Simulation summary

F-43m InP(110) on F-43m BeTe(110) / HSE (remark: this method missed its lab check) / conduction-band offset (InP minus BeTe): -1.20 eV
Fm-3m ScN(100) on F-43m SiC(110) / HSE (remark: this method missed its lab check) / conduction-band offset (ScN minus SiC): -1.26 eV
InP(110)/ZnSe(110) / r²SCAN+rVV10 (remark: this method missed its lab check) / conduction-band offset (InP minus ZnSe): -0.23 eV
AlSb(110)/rhombohedral GeTe(11-20) / r²SCAN+rVV10 with HSE06 band edges / conduction-band offset (AlSb minus GeTe): 0.547 eV
F-43m AlSb(110) on I-42d CuInTe2(110) / HSE (remark: this method missed its lab check) / conduction-band offset (AlSb minus CuInTe₂): 0.69 eV
BAs(110)/BeS(110) / r²SCAN+rVV10 with HSE06 band edges (remark: this method missed its lab check) / conduction-band offset (BAs minus BeS): 0.24 eV